Simulation summary

1. NiCrF6 (R-3): MACE-MPA-0 (machine-learned potential) softest optical mode frequency at q = 0 (negative if unstable) 93.82 cm^-1
2. rhombohedral K3RbCdAs2 (R3m, #160): DFT (r2SCAN) softest optical mode frequency at q = 0 (negative if unstable) 36.29 cm^-1
3. Al6P5As (P-4m2), +0.8% uniaxial strain along [001]: DFT (PBEsol) softest optical mode frequency at q = 0 (negative if unstable) 76.18 cm^-1, lattice thermal conductivity (κ_xx + κ_yy + κ_zz)/3 at room temperature 42.12 W m⁻¹ K⁻¹, lattice thermal conductivity κ_⊥ (normal to c) at room temperature 48.15 W m⁻¹ K⁻¹, c-axis lattice thermal conductivity at room temperature 30.06 W m⁻¹ K⁻¹, directionally averaged lattice thermal conductivity at room temperature without isotope scattering 42.12 W m⁻¹ K⁻¹
4. VCu2 (Cmcm): MACE-MPA-0 (machine-learned potential) softest optical mode frequency at q = 0 (negative if unstable) 115.0 cm^-1
5. rhombohedral Zr2V3Ir (R-3m, #166): HSEsol softest optical mode frequency at q = 0 (negative if unstable) 158.2 cm^-1
6. trigonal Ag2CrO2 (P-3m1, #164): BLYP softest optical mode frequency at q = 0 (negative if unstable) 48.06 cm^-1
7. monoclinic B3AlN3As (Cm, #8): DFT (PBEsol) softest optical mode frequency at q = 0 (negative if unstable) 190.9 cm^-1
8. tetragonal Ge13C (I-4m2, #119), +1% biaxial strain in the (001) plane: PET-OMAD-S (machine-learned potential) softest optical mode frequency at q = 0 (negative if unstable) 46.48 cm^-1
9. rhombohedral Mg3VRh4 (R-3m, #166): DFT (PBEsol) softest optical mode frequency at q = 0 (negative if unstable) 122.5 cm^-1, phonon-induced electrical resistivity parallel to the basal plane at room temperature 16.58 μΩ-cm, phonon-limited resistivity along the c axis at room temperature 23.51 μΩ-cm, e-ph coupling constant 0.202, electronic mean free path at room temperature 9.244 nm
10. Mg2ScSn (P4/mmm), +2.4% biaxial strain in the (001) plane, other dimensions held: DFT (PBEsol) softest optical mode frequency at q = 0 (negative if unstable) 135.8 cm^-1
11. tetragonal Rb2KIrCl6 (I4/m, #87): DFT (PBEsol) softest optical mode frequency at q = 0 (negative if unstable) 13.36 cm^-1, direction-averaged optical dielectric constant 3.061, directionally averaged long-wavelength refractive index 1.750
12. MgY3C (Pm-3m): DFT (PBEsol) softest optical mode frequency at q = 0 (negative if unstable) 103.4 cm^-1
13. tetragonal TaRu5Si4 (P4/mmm, #123): HSEsol (remark: doubtful) softest optical mode frequency at q = 0 (negative if unstable) -34.94 cm^-1
14. rhombohedral K4CdAs2 (R-3m, #166): DFT (r2SCAN) softest optical mode frequency at q = 0 (negative if unstable) 36.82 cm^-1, lattice thermal conductivity (κ_xx + κ_yy + κ_zz)/3 at room temperature 1.100 W m⁻¹ K⁻¹, lattice thermal conductivity κ_⊥ (normal to c) at room temperature 1.155 W m⁻¹ K⁻¹, c-axis lattice thermal conductivity at room temperature 0.989 W m⁻¹ K⁻¹, directionally averaged lattice thermal conductivity at room temperature without isotope scattering 1.103 W m⁻¹ K⁻¹
15. LiLuNiSn (F-43m): DFT-LDA softest optical mode frequency at q = 0 (negative if unstable) 154.2 cm^-1, Δn (n_e − n_o) 0.000
16. tetragonal ordered Cd0.2Zn0.8Te (I-4m2, #119): DFT (r2SCAN) softest optical mode frequency at q = 0 (negative if unstable) 35.21 cm^-1, lattice thermal conductivity (κ_xx + κ_yy + κ_zz)/3 at room temperature 7.351 W m⁻¹ K⁻¹, lattice thermal conductivity κ_⊥ (normal to c) at room temperature 8.415 W m⁻¹ K⁻¹, directionally averaged lattice thermal conductivity at room temperature without isotope scattering 7.552 W m⁻¹ K⁻¹